Compound & Space group & Method & Calculated least direct gap [eV] \\
\hline
NaHF2 & R-3m & HSE06 & 9.22 \\